r2SCAN+U predicts that ZnMnO3 in R-3 has a total spin moment of 3.0 μB/formula unit.